Calculated properties

| crystal | symmetry | system | functional | remark | result |
|---|---|---|---|---|---|
| Ag2HgPbS2Se2 | Fmm2 | - | MS2 | doubtful: it includes the strain energy of another functional's geometry | enthalpy of formation -0.07 eV per atom |
| In3Al2B2N7 | I4mm | at 9 GPa | AM05 | - | DOS near EF (about ±0.4 eV) 0.096 states/eV per atom |